{"formula": "GaPdMn2N (gallium palladium manganese nitride)", "sg": "P4/mmm", "xc": "MS-PBEl", "remark": "not the ground state; doubtful: it relaxed to a cell whose proportions differ from the given one's by over 8%", "volume of the unit cell (Z = 1) [Å³]": 64.76}
{"formula": "wurtzite indium arsenide", "xc": "GGA-PBE", "unit cell volume [Å³]": 118.4, "number of atoms in the cell": 4}
{"formula": "Ir4NiCu intermetallic", "sg": "P3m1", "xc": "TM", "remark": "doubtful: the cell isn't fully relaxed", "unit cell volume (6 atoms) [Å³]": 79.51}
{"formula": "MgAg6Al2 intermetallic", "sg": "P4_2/mnm", "xc": "r²SCAN", "volume of the unit cell [Å³]": 302.6, "number of formula units Z": 2}
{"formula": "Ca3Ga2TiO8 (calcium gallium titanium oxide)", "sg": "Pc", "xc": "r²SCAN", "unit cell volume (Z = 2) [Å³]": 331.0}
{"formula": "Mg3PoO6", "sg": "R-3", "xc": "r²SCAN", "unit cell volume (hexagonal axes) [Å³]": 703.8, "number of atoms in the cell": 60}
{"formula": "TaMn2 intermetallic", "sg": "I4/mmm", "xc": "HSE12+SOC", "cell volume V [Å³]": 79.53, "number of formula units Z": 2, "volume per atom [Å³]": 13.26}
{"formula": "Mg3Cr2F12", "sg": "P21212", "xc": "r²SCAN", "volume of the conventional unit cell [Å³]": 381.1, "number of formula units Z": 2}
{"formula": "Ti3Te (titanium telluride)", "sg": "Pm-3m", "xc": "GGA-PBEsol", "cell volume [Å³]": 68.13, "number of formula units Z": 1, "volume per atom [Å³]": 17.03}
{"formula": "Y2B (yttrium boride)", "sg": "R-3m", "xc": "PET-OMat-S (machine-learned potential)", "cell volume (hexagonal axes) [Å³]": 233.6, "number of atoms in the cell": 9}
{"formula": "Y4AsP2Se", "sg": "P2/m", "xc": "GGA-PBEsol", "conventional cell volume (8 atoms) [Å³]": 181.5}
{"formula": "CrAgAl2 intermetallic", "sg": "P4mm", "xc": "r²SCAN", "unit cell volume [Å³]": 1114, "number of formula units Z": 18}
{"formula": "LaPd2H7 (lanthanum palladium hydride)", "sg": "P4/mmm", "xc": "GGA-PBE", "cell volume (10 atoms) [Å³]": 100.3}
{"formula": "diamond-cubic germanium", "sg": "Fd-3m", "xc": "WC", "cell volume (8 atoms) [Å³]": 184.0}
{"formula": "PdTe4 (palladium telluride)", "sg": "R-3m", "xc": "r2SCAN+rVV10", "volume of the conventional unit cell (hexagonal axes) [Å³]": 402.8, "number of atoms in the cell": 15}
{"formula": "SrPtGe (strontium platinum germanide)", "sg": "P2_13", "xc": "r²SCAN", "unit-cell volume [Å³]": 291.0, "number of atoms in the cell": 12, "volume per atom [Å³]": 24.25}